When tetragonal Ga2Se2Te (#109) is calculated with r²SCAN+rVV10, the isochoric molar heat capacity at 50 K is 47.0 J/(mol K), the isochoric molar heat capacity at 100 K is 84.0 J/(mol K), the isochoric molar heat capacity at 200 K is 111.0 J/(mol K), the isochoric molar heat capacity at 298 K is 118.0 J/(mol K), the isochoric molar heat capacity at 600 K is 123.0 J/(mol K) and the isochoric molar heat capacity at 1000 K is 124.0 J/(mol K). When monoclinic Au3SbSn3 (#11) is calculated with DFT-r2SCAN, the convex hull distance ΔE_hull is 100 meV per atom, the cohesive energy is 3.25 eV atom⁻¹, the N(EF) is 0.37 per eV per atom, the unenhanced Sommerfeld coefficient γ is 6.16 mJ/(mol K²), the ρ_calc is 10 g/cm³ and the heat of formation with spin-orbit effects included is -0.029 eV atom⁻¹. We ran PBEsol+DMFT on the (001) surface plane of tetragonal NiPt2 (#141) (11.4 Å thick) and found that its electronic specific heat coefficient Cel/T is 27.201 mJ/(mol K²). As measured, Os2Pu (MgZn2 type, P63/mmc) has a density of 19.2 g/cm³ (X-ray). We ran DFT-r2SCAN on cubic Os2Pu (#227) and found that its convex hull distance ΔE_hull is 44 meV per atom, its cohesive energy is 6.64 eV atom⁻¹, its N(EF) is 1.88 per eV per atom, its unenhanced Sommerfeld coefficient γ is 13.32 mJ/(mol K²), its ρ_calc is 19.17 g/cm³ and its heat of formation with spin-orbit effects included is -0.225 eV atom⁻¹. When Hf2FeCu (Fm-3m) is calculated with DFT-r2SCAN, the convex hull distance ΔE_hull is 80 meV per atom, the cohesive energy is 5.44 eV atom⁻¹, the N(EF) is 0.66 per eV per atom, the unenhanced Sommerfeld coefficient γ is 6.24 mJ/(mol K²), the ρ_calc is 12.17 g/cm³ and the heat of formation with spin-orbit effects included is -0.128 eV atom⁻¹. We ran DFT-r2SCAN on tetragonal AuIrZn2 (#123) and found that its convex hull distance ΔE_hull is 3 meV per atom, its cohesive energy is 3.62 eV atom⁻¹, its N(EF) is 0.20 per eV per atom, its unenhanced Sommerfeld coefficient γ is 1.92 mJ/(mol K²), its ρ_calc is 14.92 g/cm³ and its heat of formation with spin-orbit effects included is -0.237 eV atom⁻¹. When tetragonal In3MgRh4 (#139) is calculated with DFT-r2SCAN, the convex hull distance ΔE_hull is 0.0 meV per atom, the cohesive energy is 4.42 eV atom⁻¹, the N(EF) is 0.16 per eV per atom, the unenhanced Sommerfeld coefficient γ is 3.04 mJ/(mol K²) and the ρ_calc is 10.12 g/cm³. We ran DFT-r2SCAN on hexagonal La3NiPd2Sn3 (#189) and found that its convex hull distance ΔE_hull is 0.0 meV per atom, its cohesive energy is 4.71 eV atom⁻¹, its N(EF) is 0.23 per eV per atom, its unenhanced Sommerfeld coefficient γ is 4.77 mJ/(mol K²), its ρ_calc is 8.23 g/cm³ and its heat of formation with spin-orbit effects included is -0.889 eV atom⁻¹.